ScNi4Al3 (space group R-3m, no. 166) was studied in DFT (r2SCAN), where its E_form equals -0.62 eV/atom.
Within r2SCAN+rVV10, LaYSb (space group I4/mmm, no. 139) is found to have a bare conduction-electron plasma energy Ep of 3.48 eV, a smallest principal Drude plasma energy ħω_p of 2.00 eV, a lowest volume plasmon energy Ep of 13.03 eV, a solar absorptance αs (opaque) of 49 %, a T_vis of a 10 nm film of 36 % and a bandwidth of hyperbolic dispersion of 0.00 eV.
silver tantalate (space group R3c, no. 161) was studied in RPBE, where its E_form equals -1.84 eV/atom.
Within r2SCAN with HSE06 band edges, the point defect C_N in Mg2GaSbN4 (space group Pmn21, no. 31) (4b lattice site, (x, y, z) = (0.25, 0.18, 0.61), host decomposition phases as chemical reservoirs) is found to have a formation energy at the VBM for charge state +3 of 4.03 eV, a formation energy at the VBM for charge state +2 of 3.74 eV, a formation energy at the VBM for charge state 0 of 4.85 eV and a formation energy at the VBM for charge state -1 of 6.66 eV.
Within DFT (r2SCAN), a neutral O vacancy in Ca4In2O (space group I41/amd) (O-rich) is found to have an unrelaxed defect formation energy of 7.02 eV.
Within DFT (r2SCAN), Ti2AuC (space group Cmcm, no. 63) is found to have a Ti–C nearest-neighbor distance of 2.09 Å and an Au–Au nearest-neighbor distance of 2.72 Å.
Within r2SCAN+rVV10, Y8CAs3Se3 (space group R-3m, no. 166) is found to have a bare conduction-electron plasma energy Ep of 3.05 eV, a lowest volume plasmon energy Ep of 16.12 eV, a solar absorptance αs (opaque) of 63 %, a T_vis of a 10 nm film of 63 %, a bandwidth of hyperbolic dispersion of 0.00 eV and a mean ε2 over 800–2500 nm (interband only, no Drude term) of 8.9.
Within DFT (r2SCAN), Ca2HfNbAs4 (space group P2/m, no. 10) is found to have a V/N of 22.0 Å³/atom.
Within hybrid DFT (HSE06), TiAt2Br (space group Amm2) is found to have a calculated minimum direct band gap of 1.50 eV, a calculated band gap with SOC of 1.21 eV and a calculated lowest direct bandgap including spin-orbit interaction of 1.43 eV.
A (100) film of CaCo2Si2 (about 10 Å thick, with Pd for the outermost Co) was studied in MS0, where its density of states within about 0.2 eV of the Fermi energy equals 0.524 states/eV per atom.
Within DFT (r2SCAN), melt-quenched amorphous Co0.75B0.15Fe0.1 (remark: a learned potential made the glass) is found to have a harmonic heat capacity at 100 K of 0.230 J g⁻¹ K⁻¹, a harmonic heat capacity at 150 K of 0.321 J g⁻¹ K⁻¹, a harmonic heat capacity at 200 K of 0.373 J g⁻¹ K⁻¹, a harmonic heat capacity at 250 K of 0.405 J g⁻¹ K⁻¹, a harmonic heat capacity at 300 K of 0.425 J g⁻¹ K⁻¹ and a harmonic heat capacity at 400 K of 0.449 J g⁻¹ K⁻¹.
Cs3KS2 (space group P-4m2, no. 115) was studied in DFT (r2SCAN), where its E_form equals -1.21 eV/atom.
Sc6Bi2PS3 (space group C2/m, no. 12) was studied in DFT (r2SCAN), where its V/N equals 20.9 Å³/atom.
Ta2MoS6 (space group C2/m, no. 12) was studied in r2SCAN+rVV10, where its average QTAIM atomic volume of Ta equals 11.7 Å^3, its average QTAIM atomic volume of Mo equals 13.2 Å^3 and its average QTAIM atomic volume of S equals 23.3 Å^3.
Within DFT (r2SCAN), CsNa2PuF6 (space group R3, no. 146) is found to have a magnetic polarization J of 0.34 T.
In2AlCrO6 (space group R3, no. 146) was studied in r2SCAN+U and HSE06, where its highest infrared-active longitudinal optical mode frequency equals 721 cm^-1.
KFeB4O6F3 (space group P21/c, no. 14) was studied in r2SCAN+U, where its largest on-site spin moment (sphere-integrated) equals 3.50 μ_B and its energy difference E_non-AM − EAM between the most stable non-altermagnetic and altermagnetic orders equals -0.3 meV per magnetic atom.
suzukiite (BaVSi2O7) was studied in r2SCAN+U, where its hull distance equals 0.0 meV/atom and its mass density equals 4.07 g/cm3. When BaVSi2O7 (suzukiite) is measured, the density is 4 g/cm³.
HfPd6In5 (space group Cmmm) was studied in DFT (r2SCAN), where its ρλ along the worst axis equals 24.0 ×10⁻¹⁶ Ω m².
Within DFT-PBEsol, MnFe2PdNi2 (space group Pmmm) (at 4.5 GPa) is found to have a net spin moment of 0.00 μB per atom.
Within r2SCAN+rVV10, Sr2SnO3Se (space group Ama2, no. 40) is found to have a V/N of 20.3 Å³/atom.
Within hybrid DFT (HSE06), HfNF (space group Pmmn, no. 59) is found to have a calculated bandgap energy of 3.47 eV.
NaSnP (space group R3m, no. 160) was studied in r2SCAN+D3(BJ) (remark: doubtful: it includes the strain energy of another functional's geometry), where its E_form equals -0.38 eV/atom.
Within r2SCAN + spin-orbit coupling, Ra4CeMn3O12 (space group R-3m, no. 166) is found to have a magnetocrystalline anisotropy constant of -0.14 MJ/m³ and a magnetic anisotropy energy (MAE) of -0.088 meV per magnetic atom.
Within DFT (r2SCAN), lanthanum pyrosilicate (space group P1, no. 1) is found to have a maximum phonon frequency of 1059 cm^-1, a highest long-wavelength LO phonon frequency ωLO of 1059 cm^-1, an arithmetic mean of the phonon frequencies of 427 cm^-1, an equivalent Debye temperature for the first phonon frequency moment of 819 K, a largest gap in the phonon spectrum of 97 cm^-1 and a zero-point energy (ZPE) of 79.4 meV/atom.
GeAs2O7 (space group P-1, no. 2) (at a temperature of 300 K) was studied in DFT (r2SCAN), where its median mean free path (MFP) of heat-conducting phonons equals 37 nm, its median heat-carrier speed equals 3.1 km s⁻¹ and its τ_median of heat-conducting phonons equals 12 ps.
CaY3Ag2 (space group Pmc21, no. 26) was studied in DFT (r2SCAN), where its L* equals 76, its a* equals 1, its b* coordinate in CIELAB colour space equals 5 and its CIELAB chroma C* equals 5.
TiVMo3 (space group Cmcm, no. 63) was studied in DFT (r2SCAN), where its ρλ along the worst axis equals 11.6 ×10⁻¹⁶ Ω m².
Within r2SCAN+rVV10 with HSE06 band edges, a film of 4H SiC(11-20) on I-42m Cu2ZnGeS4(001) is found to have a band offset VBM(SiC) − VBM(Cu2ZnGeS4) of -0.10 eV and a band offset CBM(SiC) − CBM(Cu2ZnGeS4) of 1.38 eV.
LuCu2O4 (space group C2/c, no. 15) was studied in r2SCAN shifted to the HSE06 gap, where its calculated E_onset − Eg equals 0.05 eV, its direct optical absorption onset E_onset at 10 μm⁻¹ equals 1.93 eV, its direct absorption coefficient at 589 nm equals 18 per μm and its ideal solar cell efficiency for a 0.5 μm thick absorber with direct absorption only equals 21.3 %.
Within PBE0, Pr2Te4O11 (space group C2/c, no. 15) (r2SCAN-optimized structure) (remark: 4f levels left out) is found to have a calculated minimum direct band gap of 5.58 eV.
Within DFT (r2SCAN), GeSe2S (space group P3221, no. 154) is found to have an E_form of -0.20 eV/atom.